La2Ni4ZnGe3 (space group P-4m2, #115) was studied in r²SCAN, where its La-site Vzz equals -4.23 ×10²¹ V/m², its asymmetry parameter η of the La EFG tensor equals 0.07, its modulus of the lanthanum nuclear quadrupole coupling e²Qq/h equals 21.1 MHz, its highest La NQR frequency equals 4.51 MHz, its Zn-site Vzz equals 3.17 ×10²¹ V/m² and its asymmetry parameter η of the Zn EFG tensor equals 0.00.
Within r²SCAN, Rh2ZrGa (space group I4/mmm, #139) is found to have a Ga-site Vzz of -0.11 ×10²¹ V/m², an asymmetry parameter η of the Ga EFG tensor of 0.00, a modulus of the gallium nuclear quadrupole coupling e²Qq/h of 0.436 MHz and a highest Ga NQR frequency of 0.218 MHz.
Within r²SCAN, TiTa2Pd (space group P4mm) is found to have a Ti-site Vzz of 1.15 ×10²¹ V/m², an asymmetry parameter η of the Ti EFG tensor of 0.00, a modulus of the titanium nuclear quadrupole coupling e²Qq/h of 6.86 MHz, a highest Ti NQR frequency of 1.47 MHz, a Pd-site Vzz of -9.00 ×10²¹ V/m² and an asymmetry parameter η of the Pd EFG tensor of 0.00.
BaTaN2 (space group Cmce, #64) was studied in r²SCAN, where its Ba-site Vzz equals -12.0 ×10²¹ V/m², its asymmetry parameter η of the Ba EFG tensor equals 0.29, its modulus of the barium nuclear quadrupole coupling e²Qq/h equals 68.7 MHz, its highest Ba NQR frequency equals 34.9 MHz, its Ta-site Vzz equals -34.5 ×10²¹ V/m² and its asymmetry parameter η of the Ta EFG tensor equals 0.03.
GAG (space group Ia-3d, #230) was studied in r²SCAN, where its Gd-site Vzz equals -15.8 ×10²¹ V/m², its asymmetry parameter η of the Gd EFG tensor equals 0.28, its modulus of the gadolinium nuclear quadrupole coupling e²Qq/h equals 487 MHz, its highest Gd NQR frequency equals 246 MHz, its O-site Vzz equals 2.93 ×10²¹ V/m² and its asymmetry parameter η of the O EFG tensor equals 0.82.
Within r²SCAN+rVV10, Tl2GeSe2S (space group C2/m) is found to have a Ge-site Vzz of 5.23 ×10²¹ V/m², an asymmetry parameter η of the Ge EFG tensor of 0.91, a modulus of the germanium nuclear quadrupole coupling e²Qq/h of 24.8 MHz, a highest Ge NQR frequency of 3.84 MHz, a S-site Vzz of -14.3 ×10²¹ V/m² and an asymmetry parameter η of the S EFG tensor of 0.58.
K2AtBr (space group R-3m) was studied in r²SCAN+rVV10, where its K-site Vzz equals 0.061 ×10²¹ V/m², its asymmetry parameter η of the K EFG tensor equals 0.00, its modulus of the potassium nuclear quadrupole coupling e²Qq/h equals 0.088 MHz, its highest K NQR frequency equals 0.044 MHz, its At-site Vzz equals 10.4 ×10²¹ V/m² and its asymmetry parameter η of the At EFG tensor equals 0.00.
Within r²SCAN, YPdCu (space group C2/m, #12) is found to have a Cu-site Vzz of 3.65 ×10²¹ V/m², an asymmetry parameter η of the Cu EFG tensor of 0.26, a modulus of the copper nuclear quadrupole coupling e²Qq/h of 19.4 MHz and a highest Cu NQR frequency of 9.83 MHz.
Within r²SCAN, Ti4FeIr5 (space group P4/mmm, #123) is found to have a Fe-site Vzz of -6.09 ×10²¹ V/m² and an asymmetry parameter η of the Fe EFG tensor of 0.00.
EuCr(PO4)2 (space group C2/c) was studied in r²SCAN+U, where its Cr-site Vzz equals -5.04 ×10²¹ V/m², its asymmetry parameter η of the Cr EFG tensor equals 0.62, its modulus of the chromium nuclear quadrupole coupling e²Qq/h equals 18.3 MHz and its highest Cr NQR frequency equals 9.71 MHz.
Within r²SCAN, TaCo5Ga4 (space group P4/mmm) is found to have a Ta-site Vzz of -7.47 ×10²¹ V/m², an asymmetry parameter η of the Ta EFG tensor of 0.91, a modulus of the tantalum nuclear quadrupole coupling e²Qq/h of 573 MHz and a highest Ta NQR frequency of 112 MHz.
Within r²SCAN, Sr6Au5Bi (space group Cmmm) is found to have a Bi-site Vzz of -6.96 ×10²¹ V/m², an asymmetry parameter η of the Bi EFG tensor of 0.49, a modulus of the bismuth nuclear quadrupole coupling e²Qq/h of 71.1 MHz and a highest Bi NQR frequency of 11.6 MHz.
C6H14CuO8 (space group P21/c, #14) was studied in r²SCAN+rVV10, where its Cu-site Vzz equals -19.5 ×10²¹ V/m², its asymmetry parameter η of the Cu EFG tensor equals 0.26, its modulus of the copper nuclear quadrupole coupling e²Qq/h equals 104 MHz and its highest Cu NQR frequency equals 52.6 MHz.
ScCoGa (space group P-62m, #189) was studied in r²SCAN, where its Sc-site Vzz equals 1.23 ×10²¹ V/m², its asymmetry parameter η of the Sc EFG tensor equals 0.17, its modulus of the scandium nuclear quadrupole coupling e²Qq/h equals 6.56 MHz, its highest Sc NQR frequency equals 1.40 MHz, its Ga-site Vzz equals 4.53 ×10²¹ V/m² and its asymmetry parameter η of the Ga EFG tensor equals 0.20.
TlMnInBr6 (space group P-31c) was studied in r²SCAN+U+rVV10, where its Tl-site Vzz equals -3.50 ×10²¹ V/m², its asymmetry parameter η of the Tl EFG tensor equals 0.00, its Mn-site Vzz equals 0.059 ×10²¹ V/m², its asymmetry parameter η of the Mn EFG tensor equals 0.01, its modulus of the manganese nuclear quadrupole coupling e²Qq/h equals 0.474 MHz and its highest Mn NQR frequency equals 0.142 MHz.
YAg8Zn4 (space group I4/mmm, #139) was studied in r²SCAN, where its Y-site Vzz equals 0.77 ×10²¹ V/m², its asymmetry parameter η of the Y EFG tensor equals 0.00, its Zn-site Vzz equals -1.84 ×10²¹ V/m², its asymmetry parameter η of the Zn EFG tensor equals 0.26, its modulus of the zinc nuclear quadrupole coupling e²Qq/h equals 5.42 MHz and its highest Zn NQR frequency equals 1.61 MHz.
Rb2BaZn3F12 (space group R-3m, #166) was studied in r²SCAN, where its Rb-site Vzz equals -1.64 ×10²¹ V/m², its asymmetry parameter η of the Rb EFG tensor equals 0.00, its modulus of the rubidium nuclear quadrupole coupling e²Qq/h equals 5.29 MHz, its highest Rb NQR frequency equals 2.64 MHz, its Ba-site Vzz equals 6.86 ×10²¹ V/m² and its asymmetry parameter η of the Ba EFG tensor equals 0.00.
Within r²SCAN, TaIr2Zn (space group Pmmm, #47) is found to have a Ta-site Vzz of 8.31 ×10²¹ V/m², a modulus of the tantalum nuclear quadrupole coupling e²Qq/h of 637 MHz, a highest Ta NQR frequency of 136 MHz, a Zn-site Vzz of 1.94 ×10²¹ V/m² and an asymmetry parameter η of the Zn EFG tensor of 0.18.
Hf2As2TeS (space group Imm2, #44) was studied in r²SCAN, where its As-site Vzz equals 22.9 ×10²¹ V/m², its asymmetry parameter η of the As EFG tensor equals 0.33, its modulus of the arsenic nuclear quadrupole coupling e²Qq/h equals 172 MHz, its highest As NQR frequency equals 87.7 MHz, its Te-site Vzz equals 11.1 ×10²¹ V/m² and its asymmetry parameter η of the Te EFG tensor equals 0.71.
Within r²SCAN, BaAg6Sn2 (space group P4/mmm, #123) is found to have a Ba-site Vzz of 1.80 ×10²¹ V/m², an asymmetry parameter η of the Ba EFG tensor of 0.00, a modulus of the barium nuclear quadrupole coupling e²Qq/h of 10.2 MHz, a highest Ba NQR frequency of 5.12 MHz, a Sn-site Vzz of 11.7 ×10²¹ V/m² and an asymmetry parameter η of the Sn EFG tensor of 0.00.
Ce2Mn2C3 (space group C2/m) was studied in r²SCAN, where its Mn-site Vzz equals -1.97 ×10²¹ V/m², its asymmetry parameter η of the Mn EFG tensor equals 0.18, its modulus of the manganese nuclear quadrupole coupling e²Qq/h equals 15.7 MHz and its highest Mn NQR frequency equals 4.68 MHz.
NaBaBO3 (space group C2/m, #12) was studied in r²SCAN, where its Ba-site Vzz equals 14.7 ×10²¹ V/m², its asymmetry parameter η of the Ba EFG tensor equals 0.15, its modulus of the barium nuclear quadrupole coupling e²Qq/h equals 84.2 MHz, its highest Ba NQR frequency equals 42.2 MHz, its B-site Vzz equals 2.63 ×10²¹ V/m² and its asymmetry parameter η of the B EFG tensor equals 0.00.
CuMg30AlO32 (space group P4/mmm, #123) was studied in r²SCAN, where its Cu-site Vzz equals -1.46 ×10²¹ V/m², its asymmetry parameter η of the Cu EFG tensor equals 0.00, its modulus of the copper nuclear quadrupole coupling e²Qq/h equals 7.74 MHz, its highest Cu NQR frequency equals 3.87 MHz, its Al-site Vzz equals 0.58 ×10²¹ V/m² and its asymmetry parameter η of the Al EFG tensor equals 0.00.
Ac2ZrN2S2 (space group I4/mmm, #139) was studied in r²SCAN, where its N-site Vzz equals -3.91 ×10²¹ V/m², its asymmetry parameter η of the N EFG tensor equals 0.58, its modulus of the nitrogen nuclear quadrupole coupling e²Qq/h equals 1.93 MHz, its highest N NQR frequency equals 1.73 MHz, its S-site Vzz equals 0.66 ×10²¹ V/m² and its asymmetry parameter η of the S EFG tensor equals 0.00.
TiIrO4 (space group Cmmm, #65) was studied in r²SCAN, where its Ti-site Vzz equals 2.59 ×10²¹ V/m², its asymmetry parameter η of the Ti EFG tensor equals 0.20, its modulus of the titanium nuclear quadrupole coupling e²Qq/h equals 15.5 MHz and its highest Ti NQR frequency equals 3.30 MHz.
Nb5Ge (space group Cmmm, #65) was studied in r²SCAN, where its Ge-site Vzz equals -1.09 ×10²¹ V/m², its asymmetry parameter η of the Ge EFG tensor equals 0.80, its modulus of the germanium nuclear quadrupole coupling e²Qq/h equals 5.17 MHz and its highest Ge NQR frequency equals 0.815 MHz.
Within r²SCAN+rVV10, K2AgRhBr6 (space group P-3m1, #164) is found to have a K-site Vzz of 0.63 ×10²¹ V/m², an asymmetry parameter η of the K EFG tensor of 0.00, a modulus of the potassium nuclear quadrupole coupling e²Qq/h of 0.917 MHz, a highest K NQR frequency of 0.459 MHz, an Ag-site Vzz of -1.99 ×10²¹ V/m² and an asymmetry parameter η of the Ag EFG tensor of 0.00.
FeCo6Ga5 (space group Cmmm) was studied in r²SCAN, where its Fe-site Vzz equals -0.73 ×10²¹ V/m² and its asymmetry parameter η of the Fe EFG tensor equals 0.78.
Within r²SCAN, VMoRhIr (space group Pmmm) is found to have a V-site Vzz of 1.67 ×10²¹ V/m², an asymmetry parameter η of the V EFG tensor of 0.63, a modulus of the vanadium nuclear quadrupole coupling e²Qq/h of 2.10 MHz, a highest V NQR frequency of 0.431 MHz and a Mo-site Vzz of -1.21 ×10²¹ V/m².
La2AgBi (space group P4/mmm, #123) was studied in r²SCAN+rVV10, where its Bi-site Vzz equals -19.4 ×10²¹ V/m², its asymmetry parameter η of the Bi EFG tensor equals 0.00, its modulus of the bismuth nuclear quadrupole coupling e²Qq/h equals 198 MHz and its highest Bi NQR frequency equals 33.0 MHz.
Mn3FeSe6 (space group R3, #146) was studied in r²SCAN, where its Fe-site Vzz equals 2.35 ×10²¹ V/m² and its asymmetry parameter η of the Fe EFG tensor equals 0.00.
Within r²SCAN+rVV10, InBrCl4 (space group C2/c, #15) is found to have an In-site Vzz of -1.97 ×10²¹ V/m², an asymmetry parameter η of the In EFG tensor of 0.30, a modulus of the indium nuclear quadrupole coupling e²Qq/h of 36.8 MHz, a highest In NQR frequency of 6.08 MHz, a Br-site Vzz of 131 ×10²¹ V/m² and an asymmetry parameter η of the Br EFG tensor of 0.01.